{"formula": "P63mc CdSe(10-10) on P-3m1 CaZn2As2(0001)", "xc": "r2SCAN+rVV10", "separation work [J/m^2]": 0.769, "shortest interatomic distance across the interface [angstrom]": 2.43, "interface dipole [eV]": 0.597}
{"formula": "ZrRu(100)/tetragonal GeO2(100) stack", "xc": "r2SCAN+rVV10", "remark": "this method failed a lab check: work of separation", "separation work [J/m^2]": 4.13}
{"formula": "Pt2Ge(10-10)/CsF(110) stack", "xc": "r2SCAN+rVV10", "remark": "this method failed a lab check: work of separation", "separation work [J/m^2]": 0.54}
{"formula": "Ag(001)/Ni2Si(101) stack", "xc": "r2SCAN+rVV10", "ideal work of separation (W_sep) [J/m^2]": 2.55, "Wad (capped at 2γ_metal) [J/m^2]": 2.55, "Young contact angle θY [deg]": 14, "interfacial separation [angstrom]": 1.88}